RbNaTiSe3 (space group C2/c) / r²SCAN+rVV10 / magnetic moment per atom: 0.00 μB/atom
Li2MgTiO4 (space group #82) / r²SCAN / magnetic moment per atom: 0.00 μB/atom
NaCoRuCl6 (space group #149) / r²SCAN+U+rVV10 / magnetic moment per atom: 0.00 μB/atom
ZnAl2P4 (space group #14) / r²SCAN / magnetic moment per atom: 0.00 μB/atom
Bi2CuCoO6 (space group #146) / r²SCAN+rVV10 / magnetic moment per atom: 0.20 μB/atom
CaThP2 (space group #166) / r²SCAN+rVV10 / magnetic moment per atom: 0.00 μB/atom
TiV2Ge2 (space group #127) / r²SCAN / magnetic moment per atom: 0.00 μB/atom
NaZnP (space group #194) / r²SCAN+rVV10 / magnetic moment per atom: 0.00 μB/atom